Simulation summary

Compound, Symmetry, Theory, Remark, Total magnetic moment [μB per formula unit]
B1 YSb, -, DFT (r2SCAN), -, 0.00
Na3Fe7O12, No. 12, r2SCAN+U, the magnetic order is undecided, 0.00
PtSiS3, No. 12, r2SCAN+rVV10, -, 0.00
SrCa2IrO5, No. 71, DFT (r2SCAN), -, 0.00
Y4Ti4Ga3Ge, No. 107, hybrid DFT (HSE06), doubtful; another spin order may be lower, 3.87
CsMnCl3, No. 166, DFT (r2SCAN), not the ground state, 5.0
AlVAs2I2, No. 8, vdW-DF-cx, another spin order may be lower, 0.81
CuHg2BS4, No. 82, DFT (r2SCAN), -, 0.00
monoclinic Gd2MoO6, -, DFT (r2SCAN), the magnetic order is undecided, 0.00
CeSn3, No. 221, r2SCAN+D4, in its own antiferromagnetic order, 0.00
anti-Th3P4-type Yb4As3, -, DFT (r2SCAN), the magnetic order is undecided, 0.00
Cr2Si, No. 139, r2SCAN+rVV10, -, 0.00
La4InS3, Pm-3m, DFT-PBEsol, -, 0.00
ErNiC2, No. 38, DFT (r2SCAN), 4f moments left out, 0.00
CsGeB3O7, No. 33, DFT (r2SCAN), -, 0.00
Li3Co(BO3)2, P-1, r2SCAN+U, -, 0.00
alpha-GeSe, No. 62, r2SCAN+D4, -, 0.00
Ni3Pt4Cu, No. 123, DFT-PBEsol, another spin order may be lower, 3.27
Mg14ZnNiO16, No. 47, r2SCAN+U, -, 0.00
V4AuC2Sb, No. 187, DFT (r2SCAN), -, 0.53
CuSc6N4, I4/mmm, DFT (r2SCAN), the magnetic order is undecided, 0.87
TlHgF2, No. 2, r2SCAN+rVV10, -, 0.00
SrCu3Al2, No. 65, DFT (r2SCAN), -, 0.00
CsPaF6, No. 163, r2SCAN+rVV10, -, 0.00